Calculated properties

According to DFT (LDA), CsTlIn2ICl3 (P1) (ordered P1 structure with 45% unlike-atom pairs) (remark: doubtful: it includes the strain energy of another functional's geometry) has a configurational energy (Pm ordering taken as zero) of -32.02 meV atom⁻¹.
At the PET-OMAD-S (machine-learned potential) level, In3GaTeSe2S (Cm) (ordered Cm structure with 0% unlike-atom pairs) (remark: doubtful: it includes the strain energy of another functional's geometry) shows a configurational energy (Pm ordering taken as zero) of 11.11 meV atom⁻¹.